Simulation summary

* SrIn<sub>2</sub>O<sub>4</sub> [Pnma], In-on-Sr antisite defect: DD-RSH-CAM (remark: further charges may be stable) emission width at 300 K (hole capture at charge 0) 0.62 eV
* c-BN, O on the N site: DD-RSH-CAM (remark: further charges may be stable) emission width at 300 K (hole capture at charge 0) 0.72 eV
* Mg<sub>3</sub>WO<sub>6</sub> [R-3], Nb on the W site, Wyckoff position 3a (0, 0, 0): r2SCAN with HSE06 band edges emission width at 300 K (electron capture at charge 0) 0.72 eV
* K-phase YSiO<sub>2</sub>N [C2/c], Al on the Si site, Wyckoff position 8f (0.2, 0.21, 0.12): r2SCAN with HSE06 band edges (remark: further charges may be stable; By its imaginary polar vibration the perfect crystal would distort at 0 K, and these numbers are for the undistorted form) emission width at 300 K (electron capture at charge 0) 0.76 eV
* pseudowollastonite-type BaGeO<sub>3</sub>, Sb on the Ge site, Wyckoff position 8f (0.12, 0.46, 0.25): r2SCAN with HSE06 band edges emission width at 300 K (hole capture at charge 0) 0.78 eV
* BaZnSnS<sub>4</sub> [Fdd2], Zn-on-Sn antisite defect, Wyckoff position 16b at (0.07, 0.38, 0.29): r2SCAN+rVV10 with HSE06 band edges (remark: further charges may be stable) emission width at 300 K (electron capture at charge -1) 0.47 eV
* Zn2MoO4(TeO3) [P21], Tm on Te's site: r2SCAN with HSE06 band edges emission width at 300 K (electron capture at charge 0) 0.59 eV
* RbSmO<sub>2</sub> [R-3m], O monovacancy: r2SCAN with HSE06 band edges (remark: further charges may be stable) emission width at 300 K (hole capture at charge +1) 0.51 eV
* BaTe<sub>3</sub> [P-42<sub>1</sub>m], Te monovacancy, 4e site (0.2, 0.7, 0.5): r2SCAN+rVV10 with HSE06 band edges (remark: further charges may be stable) emission width at 300 K (hole capture at charge -2) 0.37 eV
* Y<sub>2</sub>Se<sub>3</sub> [Fddd], Mn on the Y site, Wyckoff site 16g, x = 0.12, y = 0.12, z = 0.04: r2SCAN+rVV10 with HSE06 band edges emission width at 300 K (electron capture at charge 0) 0.38 eV
* CaTe<sub>2</sub>O<sub>5</sub> [P2<sub>1</sub>/c], Ni on the Te site, 4e site (0.35, 0.14, 0.49): r2SCAN with HSE06 band edges emission width at 300 K (hole capture at charge -2) 0.63 eV
* MgAs<sub>4</sub> [P4<sub>1</sub>2<sub>1</sub>2], Si on the As site, Wyckoff position 8b at (0.07, 0.68, 0.8): r2SCAN with HSE06 band edges emission width at 300 K (electron capture at charge 0) 0.34 eV
* CaC<sub>2</sub> [I4/mmm], C monovacancy: r2SCAN with HSE06 band edges emission width at 300 K (hole capture at charge 0) 0.53 eV
* orthorhombic SnSe [Pnma], Se self-interstitial: r2SCAN+rVV10 with HSE06 band edges (remark: further charges may be stable) emission width at 300 K (hole capture at charge -2) 0.29 eV
* Li<sub>8</sub>N<sub>2</sub>Se [I4<sub>1</sub>md], Se monovacancy: r2SCAN with HSE06 band edges (remark: further charges may be stable) emission width at 300 K (hole capture at charge 0) 0.44 eV